Calculated properties

- MnCo₂Pd intermetallic [P4mm]: PBE (remark: another spin order may be lower) net moment 7.37 μB/formula unit